| Compound | Space group | Case | Theory | Remark | Result |
|---|---|---|---|---|---|
| Fm-3m MgO(100) on Fm-3m PbS(100) | - | - | r²SCAN+rVV10 with HSE06 band edges | - | valence-band offset (film minus the substrate) -1.81 eV |
| Sc4C3 | I-43d | P on C's site | r²SCAN with HSE06 band edges | further charges may be stable | transition level ε(+1/0) measured from the VBM 1.01 eV; transition level ε(+1/0) measured down from the CBM 0.00 eV |
| ilmenite TiSnO<sub>3</sub> | - | Sn on the Ti site, in the growth that favours it most | r²SCAN+rVV10 with HSE06 band edges | - | E<sub>f</sub>(q = 0, E<sub>F</sub> = E<sub>VBM</sub>) 0.66 eV |
| Ga<sub>2</sub>CrMoO<sub>6</sub> (gallium chromium molybdenum oxide) | C2/c | at 600 K | r²SCAN+U | - | cutoff frequency for 50% of the phonon heat transport in 100 nm grains 90 cm-1; cutoff frequency for 90% of the phonon heat transport in 100 nm grains 230 cm-1 |
| CeCoAl4 | Pmma | - | DFT (r2SCAN) | - | per-atom electron population of the occupied Al(3p) states 2.1; occupied Al 3p band centre relative to E<sub>F</sub> -3.64 eV |
| Ag6ZnGa8 | R-3 | - | DFT (r2SCAN) | - | plasma frequency ω<sub>p</sub> 5.43 eV; RMS Fermi velocity 8.37 ×10⁵ m/s; bulk resistivity × electron mean free path 14.7 ×10⁻¹⁶ Ω m²; ħω_p,min 4.48 eV; Drude plasma energy (maximum over directions) 5.85 eV; resistivity scaling figure of merit ρλ for the best axis 12.7 ×10⁻¹⁶ Ω m² |
| Hf<sub>2</sub>Au on ZnTe(110) | - | - | r²SCAN with HSE06 band edges | this method failed its lab check | n-SBH 0.84 eV; p-SBH 1.12 eV |
| MgNi2O3 | I4/mmm | - | DFT (r2SCAN) | - | ΔE<sub>f</sub> -1.77 eV atom⁻¹ |